First-principles data

Formula, Symmetry, Theory, Iridium 5d density of states at the Fermi energy per eV per iridium atom, Titanium 3d density of states at the Fermi energy per eV per titanium atom, Silicon 3p density of states at the Fermi energy per eV per silicon atom
orthorhombic iridium titanium silicide Ir2TiSi, Cmcm, r2SCAN, 0.31, 0.54, 0.071